Computed values

intermetallic RhIr$_{3}$ in Cmmm
functional: PBEsol
room-temperature resistivity: 5 μΩ·cm

intermetallic ZrOs in Pm$\bar{3}$m
functional: PBEsol+SOC
room-temperature resistivity: 5 μΩ·cm

YZrSnC (yttrium zirconium tin carbide) in P$\bar{6}$m2, on the lattice of ScZrSnC
functional: PBEsol
room-temperature resistivity: 16 μΩ·cm

Zr4Cd in I4/mmm
functional: PBEsol
room-temperature resistivity: 56 μΩ·cm

Be2Zn in Fd-3m
functional: PBEsol
room-temperature resistivity: 11 μΩ·cm

intermetallic Sr$_{2}$PdAg in P4/mmm
functional: r2SCAN
room-temperature resistivity: 15 μΩ·cm

La4RuRh2 in C2/m
functional: r2SCAN
room-temperature resistivity: 71 μΩ·cm

NbWSiP in Imm2
functional: PBEsol
remark: doubtful
room-temperature resistivity: 21 μΩ·cm

SrCuSi (strontium copper silicide) in P4/nmm
functional: PBEsol
room-temperature resistivity: 28 μΩ·cm

HfTiNS in R3m
functional: r2SCAN
room-temperature resistivity: 39 μΩ·cm

HfTi$_{3}$N$_{4}$ (hafnium titanium nitride) in Cmmm
functional: PBEsol+SOC
room-temperature resistivity: 18 μΩ·cm

A15 Mo$_{3}$Os
functional: PBEsol+SOC
room-temperature resistivity: 74 μΩ·cm

Ta$_{4}$C$_{2}$PS in P$\bar{6}$m2, on the lattice of V4C2PS
functional: PBEsol
room-temperature resistivity: 14 μΩ·cm

Y2PdTe in R3m
functional: PBEsol
room-temperature resistivity: 80 μΩ·cm

NiAs-type NiSb
functional: PBEsol+SOC
room-temperature resistivity: 9 μΩ·cm

LaPd$_{6}$Si$_{4}$ (lanthanum palladium silicide) in P$\bar{6}$m2
functional: r2SCAN
room-temperature resistivity: 31 μΩ·cm